Simulation summary

| compound | space group | theory | result |
|---|---|---|---|
| monoclinic Au₅Pd₂Ca₄ | P2/m, No. 10 | r2SCAN | n(Pd 4d) per atom summed over filled states 9.6; centre of gravity of the occupied Pd 4d states with respect to the Fermi energy -2.79 eV; n(Au 5d) per atom summed over filled states 9.8; centre of gravity of the occupied Au 5d states with respect to the Fermi energy -4.57 eV |
| tetragonal AlIn₅Mg₄ | P4/m, No. 83 | r2SCAN | n(In 5s) per atom summed over filled states 1.4; centre of gravity of the occupied In 5s states with respect to the Fermi energy -5.21 eV; n(In 5p) per atom summed over filled states 2.4; centre of gravity of the occupied In 5p states with respect to the Fermi energy -3.28 eV; n(Al 3p) per atom summed over filled states 2.7; centre of gravity of the occupied Al 3p states with respect to the Fermi energy -3.06 eV |
| triclinic GaInS₃ | P1, No. 1 | r²SCAN+rVV10 | n(In 5s) per atom summed over filled states 0.9; indium 5s band centre (filled states only, valence band top at zero) -6.81 eV; n(In 5p) per atom summed over filled states 1.5; n(Ga 4s) per atom summed over filled states 1.0; gallium 4s band centre (filled states only, valence band top at zero) -7.44 eV; n(Ga 4p) per atom summed over filled states 1.7 |
| orthorhombic Zn₂NiCa₂ | Ibam, No. 72 | r2SCAN | n(Ni 3d) per atom summed over filled states 9.1; centre of gravity of the occupied Ni 3d states with respect to the Fermi energy -1.82 eV; n(Zn 3d) per atom summed over filled states 10; centre of gravity of the occupied Zn 3d states with respect to the Fermi energy -7.32 eV |
| orthorhombic Sn₃AlNb₁₂ | Pmmm, No. 47 | r2SCAN | n(Sn 5p) per atom summed over filled states 2.8; centre of gravity of the occupied Sn 5p states with respect to the Fermi energy -3.18 eV |
| SrSc4Au5 | P4/mmm | r2SCAN | n(Sc 3d) per atom summed over filled states 1.9; centre of gravity of the occupied Sc 3d states with respect to the Fermi energy -2.43 eV; n(Au 5d) per atom summed over filled states 9.6; centre of gravity of the occupied Au 5d states with respect to the Fermi energy -5.09 eV |
| orthorhombic V₃C | Pmmn, No. 59 | r2SCAN | n(V 3d) per atom summed over filled states 3.9; centre of gravity of the occupied V 3d states with respect to the Fermi energy -1.94 eV; n(C 2p) per atom summed over filled states 3.3; centre of gravity of the occupied C 2p states with respect to the Fermi energy -4.43 eV |
| rhombohedral UCs₂Te₃O₁₂ | R3̄m, No. 166 | r2SCAN | n(Cs 5p) per atom summed over filled states 6.0; centre of gravity of the occupied Cs 5p states with respect to the Fermi energy -8.51 eV; n(U 6d) per atom summed over filled states 1.5; centre of gravity of the occupied U 6d states with respect to the Fermi energy -5.47 eV; n(U 5f) per atom summed over filled states 2.6; centre of gravity of the occupied U 5f states with respect to the Fermi energy -2.36 eV |